Calculated properties

* film of Ni (110) [Fm-3m] on CdSe (110) [F-43m]: r2SCAN+rVV10 with HSE06 band edges (remark: this method failed a lab check: a barrier's change between two metals on one substrate) n-SBH -0.268 eV, p-SBH 1.66 eV
* film of LaS (100) [Fm-3m] on Sb2S3 (100) [Pnma]: r2SCAN+rVV10 with HSE06 band edges (remark: this method failed a lab check: a barrier's change between two metals on one substrate) n-SBH 0.55 eV, p-SBH 1.23 eV
* monolayer α-In2Se3 (tetrahedral In down) on Au(100): r2SCAN+rVV10 with HSE06 band edges (remark: this method failed a lab check: a barrier's change between two contacts, against spectra) n-SBH 0.420 eV, p-SBH 1.12 eV
* GaO0.91N0.39/4H-SiC gate stack: r2SCAN with hybrid band edges (remark: a learned potential made the glass; this method failed a lab check: barrier for electrons) CBM of GaO0.91N0.39 relative to 4H-SiC -1.221 eV
* film of TiW (111) [Fd-3m] [bcc (111)] on CaMg2Sb2 (0001) [P-3m1], fit 4: r2SCAN+rVV10 with HSE06 band edges (remark: this method failed a lab check: a barrier's change between two metals on one substrate) n-SBH 0.285 eV, p-SBH 0.889 eV
* monolayer α-In2Se3 (octahedral In down) on VTe2: r2SCAN+rVV10 with HSE06 band edges (remark: this method failed a lab check: a barrier's change between two contacts, against spectra) n-SBH -0.135 eV, p-SBH 1.67 eV
* ZrAg on β-Ga2O3 (100): r2SCAN with HSE06 band edges (remark: this method failed its lab check) n-SBH 0.02 eV, p-SBH 4.17 eV
* film of TiTe2 (0001) [P-3m1] on CsH (100) [Fm-3m]: r2SCAN+rVV10 with HSE06 band edges (remark: this method failed a lab check: a barrier's change between two metals on one substrate) n-SBH 2.79 eV, p-SBH 0.435 eV
* film of Hf5Te4 (110) [I4/m] on AlNbO4 (20-1) [C2/m]: r2SCAN+rVV10 with HSE06 band edges (remark: this method failed a lab check: a barrier's change between two metals on one substrate) n-SBH 1.67 eV, p-SBH 3.44 eV
* P63/mmc Ru(0001) on Amm2 BaTiO3(010): r2SCAN+rVV10 with HSE06 band edges (remark: this method failed a lab check: a barrier's change between two metals on one substrate) n-SBH 0.19 eV, p-SBH 3.33 eV
* film of Sn (100) [I41/amd] on ZrSe2 (0001) [P-3m1]: r2SCAN+rVV10 with HSE06 band edges (remark: this method failed a lab check: a barrier's change between two metals on one substrate) n-SBH 0.18 eV, p-SBH 0.66 eV
* film of WSi2 (001) [I4/mmm] on WS2 (0001) [P63/mmc]: r2SCAN+rVV10 with HSE06 band edges (remark: this method failed a lab check: a barrier's change between two metals on one substrate) n-SBH 0.744 eV, p-SBH 0.760 eV